Task: estimate the revPBE result for B2 ScIr in Pm-3m.
Answer: cell volume (Z = 1) 34.18 Å³

Q: What does r2SCAN give for MgZr3C in Pm-3m?
A: The unit cell volume is 97.12 Å³ and the number of formula units Z is 1.

Task: estimate the PBE result for fcc cobalt.
Answer: conventional cell volume 43.96 Å³ and number of atoms in the cell 4

Q: What does SevenNet-0 (machine-learned potential) give for Cs4RbCuSb2 in R-3m?
A: The cell volume V (hexagonal axes) is 1119 Å³ and the number of atoms in the cell is 24.

Task: estimate the PBEsol result for Cd2HgSe2S in P3m1.
Answer: volume of the conventional unit cell 326.2 Å³, number of atoms in the cell 12 and volume per atom 27.18 Å³

Task: estimate the PET-OMat-S (machine-learned potential) result for CoNiB in Aem2.
Answer: unit cell volume (Z = 8) 208.2 Å³

Q: What does PET-MAD-S 1.6 (machine-learned potential) give for HfThCl8 in I-4m2?
A: The volume of the unit cell is 503.4 Å³, the number of formula units Z is 2 and the volume per atom is 25.17 Å³.

Task: estimate the r2SCAN+D4 result for δ-Sb2Te.
Answer: cell volume (Z = 3) 288.3 Å³

Task: estimate the HSE06 result for MgBeTe2 in I-42d.
Answer: unit cell volume (Z = 4) 440.6 Å³ and volume per atom 27.54 Å³

Q: What does PBE give for RuNiBi2 in P-3m1?
A: The unit cell volume (4 atoms) is 82.41 Å³ and the volume per atom is 20.60 Å³.

Task: estimate the r2SCAN result for silver bromide (AgBr) in Cmmm.
Answer: unit cell volume 288.7 Å³ and number of formula units Z 6

Task: estimate the r2SCAN result for NaSr3Ti2V2N8 in P4mm.
Answer: unit cell volume (16 atoms) 222.1 Å³

Task: estimate the r2SCAN result for TaS4 in P4/mcc.
Answer: unit cell volume 188.6 Å³ and number of atoms in the cell 10

Q: What does MACE-MPA-0 (machine-learned potential) give for VMo5Si2 in P-4m2?
A: The volume of the conventional unit cell is 116.9 Å³ and the number of atoms in the cell is 8.

Task: estimate the HISS+SOC result for Ba6Sr2CaZn3 in Cmm2.
Answer: unit cell volume 1139 Å³ and number of formula units Z 2

Task: estimate the PBEsol result for Sr6N2BiAs in Fm-3m.
Answer: volume of the conventional unit cell 1073 Å³ and number of formula units Z 4